Calculated properties

Crystal & Symmetry & Method & Remark & Result \\
\hline
AlB2-type MgB2 & P6/mmm & LDA & - & unit cell volume 27.66 Å³; number of formula units Z 1 \\
monoclinic CsRbLi$_{2}$Sn$_{2}$S$_{4}$ & Cm & HSE06 & doubtful: it relaxed to a cell whose proportions differ from the given one's by over 8% & unit cell volume 591.0 Å³; number of formula units Z 2 \\
monoclinic V$_{5}$F$_{12}$ & C2/m & r2SCAN+U & - & unit cell volume 431.1 Å³; number of atoms in the cell 34; volume per atom 12.68 Å³ \\
orthorhombic TiMoSi$_{2}$ & Immm & PBEsol & - & unit cell volume 112.7 Å³; number of atoms in the cell 8; volume per atom 14.08 Å³ \\
orthorhombic BaYCuTe$_{3}$ & Cmcm & HSEsol & - & unit cell volume (Z = 4) 726.5 Å³ \\
orthorhombic Pb$_{2}$InNbO$_{6}$ & Amm2 & PBE & - & unit cell volume 302.5 Å³; number of formula units Z 2 \\
TiSiAs & P4/nmm & r2SCAN & - & unit cell volume 94.26 Å³; number of atoms in the cell 6; volume per atom 15.71 Å³ \\
LaB6 & Pm-3m & PBEsol & - & unit cell volume 70.53 Å³; number of formula units Z 1; volume per atom 10.08 Å³ \\
Sr5MgIn4 & P4/mmm & r2SCAN+D4 & - & unit cell volume (Z = 1) 337.0 Å³ \\
Fr2CeAgI6 & Fm-3m & r2SCAN+U & - & unit cell volume (Z = 4) 1868 Å³ \\
tetragonal PtAu$_{2}$Zn & P4mm & r2SCAN+rVV10 & - & unit cell volume (Z = 1) 63.11 Å³ \\
tetragonal Cs$_{3}$Pb$_{2}$F$_{7}$ & I4/mmm & r2SCAN & - & unit cell volume 572.2 Å³; number of atoms in the cell 24 \\